Simulation summary

Cs2Te2Zn (space group P4_2/mcm) / r2SCAN+rVV10 / net moment: 0.00 μB/formula unit
CaMg2N2 (space group P-3m1) / DFT-r2SCAN / net moment: 0.00 μB/formula unit
NbNiTe5 (space group Cmcm) / r2SCAN+rVV10 / net moment: 0.00 μB/formula unit
O5Sn3Te (space group Cmc2_1) / r2SCAN+rVV10 / net moment: 0.00 μB/formula unit
Al2Co6Fe3In (space group Immm) / vdW-DF-cx (remark: another spin order may be lower) / net moment: 14.98 μB/formula unit
CsO4TlW (space group P3m1) / HSEsol / net moment: 0.00 μB/formula unit
CrGaNiO4 (space group P4_122) / r2SCAN+U / net moment: 0.00 μB/formula unit
Al2GeMgN4 (space group Cmmm) / HSEsol / net moment: 0.00 μB/formula unit
Cs2S (space group P-3m1) / HSE06+D3 / net moment: 0.00 μB/formula unit
Au2BaO4 (space group I4_1/a) / DFT-r2SCAN / net moment: 0.00 μB/formula unit
Al5Co2MnNi2 (space group P4/mmm) / DFT-PBEsol (remark: another spin order may be lower) / net moment: 1.73 μB/formula unit
Rb2AgTaTe4 (space group Fddd) / r2SCAN+rVV10 / net moment: 0.00 μB/formula unit
FeMgO12Si4Sr2 (space group I4) / DFT-r2SCAN (remark: the magnetic order is undecided) / net moment: 4.0 μB/formula unit
GaO4Sb (space group I4_1md) / DFT-r2SCAN / net moment: 0.00 μB/formula unit
FeNiPt2 (space group Pmmm) / PBEsol+SOC / net moment: 3.91 μB/formula unit
CoF5Ga (space group Cmcm) / PBE+U / net moment: 0.00 μB/formula unit
Ag3CaMn4O12 (space group Im-3) / DFT-PBE / net moment: 9.10 μB/formula unit
B4TaY (space group P6/mmm) / DFT-r2SCAN / net moment: 0.00 μB/formula unit
Al2IrMg (space group Cmcm) / DFT-PBEsol / net moment: 0.00 μB/formula unit
LaPt2Sb2Sr (space group P6_3/mmc) / DFT-r2SCAN / net moment: 0.00 μB/formula unit
KVF5 (space group Pmc21) / PBE+U / net moment: 0.00 μB/formula unit
CuMg3S5Y (space group Pnnm) / DFT-r2SCAN / net moment: 0.00 μB/formula unit
Cs2F6GaNa (space group P-3m1) / DFT-r2SCAN / net moment: 0.00 μB/formula unit
Mn(SO4)F (space group C2/c) / DFT-r2SCAN / net moment: 0.00 μB/formula unit
Lu2YS4 (space group C2/m) / DFT-PBEsol / net moment: 0.00 μB/formula unit
BiGaTe4Tl2 (space group I-42m) / r2SCAN+rVV10 / net moment: 0.00 μB/formula unit
H6LaNi2 (space group P6/mmm) / DFT-r2SCAN / net moment: 0.00 μB/formula unit
AuMnRh (space group P4/nmm) / LDA (VWN) (remark: another spin order may be lower) / net moment: 3.55 μB/formula unit
HgMgS2 (space group I-42d) / r2SCAN+rVV10 / net moment: 0.00 μB/formula unit
Cr2I2S (space group Fddd) / r2SCAN+rVV10 / net moment: 8.0 μB/formula unit
FeO6RuSr2 (space group Fm-3m) / AM05 (remark: not the ground state) / net moment: 6.35 μB/formula unit
NbO4Ti (space group P-4m2) / DFT-PBEsol (remark: another spin order may be lower) / net moment: 0.90 μB/formula unit